C28H38Cl2Cu2N2P2PtS2 (P-1) | r2SCAN+rVV10 | bulk over shear modulus: 2.21 | longitudinal sound speed: 3.10 km/s | transverse sound speed: 1.65 km/s | mean sound speed: 1.84 km/s | Debye temperature: 249 K | minimum lattice thermal conductivity: 0.74 W/(m K)
NpAlGa (P6/mmm), 1/1 SL | DFT (PBEsol) | volume: 18.0 Å³/atom
ZrHf4Co (P4/mmm), uniaxial strain ∥ [001]: +2.4%, transverse dimensions constant | HSE06 hybrid DFT | density of states within about 0.2 eV of the Fermi level: 0.813 states/eV per atom
P63/mmc BaNiO3 (11-20) on a Fm-3m KBr (100) substrate | r2SCAN+rVV10 with HSE06 band edges | valence offset (film less substrate): -0.629 eV | conduction offset (film less substrate): -2.95 eV